DFT results

| Crystal | Space group | Method | Imaginary part of the interband dielectric function at 3 eV | Imaginary part of the interband dielectric function at 5 eV |
|---|---|---|---|---|
| Pd12Sn3Ge (palladium tin germanide) | P4/mmm | DFT (r2SCAN) | 13 | 5.9 |
| Ir3PdAl4 intermetallic | P4/mmm | DFT (r2SCAN) | 10 | 6.4 |